Simulation summary

Within r2SCAN+rVV10, a-Ta₀.₆Zr₀.₃₂Si₀.₀₈O₂.₃ (remark: a learned potential made the glass) is found to have a vibrational entropy at 300 K of 2.36 k_B per atom and a zero-point energy of 73.1 meV/atom.